B2 MgPd by DFT (r2SCAN) → total spin moment per formula unit 0.00 μB
CrTiBr6 (P-31c) by r2SCAN+rVV10 → net moment m per formula unit 0.00 μB
Cu$_{3}$VTe$_{2}$Se$_{2}$ (No. 35) by DFT (r2SCAN) → total magnetic moment 0.00 μB per formula unit
CrAu$_{3}$ (No. 139) by DFT (LDA) → net moment m per formula unit 0.00 μB
TaPt12Sn3 (P4/mmm) by DFT (r2SCAN) → total magnetic moment 0.00 μB per formula unit
Tl2MgBr4 (I4/mmm) by r2SCAN+rVV10 → total magnetic moment 0.00 μB per formula unit
RhPdBi$_{4}$ (No. 123) by DFT (r2SCAN) → magnetic moment per formula unit 0.00 μB
CoCu3 (R-3m) by MS2 (remark: other calculations of this phase find no net moment) → magnetic moment 1.77 μB/formula unit
Na$_{2}$Cr$_{2}$TaSe$_{6}$ (No. 12) by DFT (r2SCAN) → total spin moment per formula unit 7.00 μB
Mn$_{6}$ZnGeC$_{2}$ (No. 123) by AM05 (remark: another spin order may be lower) → magnetic moment 7.58 μB per formula unit
Pb$_{2}$FeNbO$_{6}$ (No. 123) by DFT-PBEsol (remark: another spin order may be lower) → net magnetic moment 3.34 μB per formula unit
MgMo$_{2}$N$_{3}$ (No. 194) by DFT-PBEsol → magnetic moment per formula unit 0.00 μB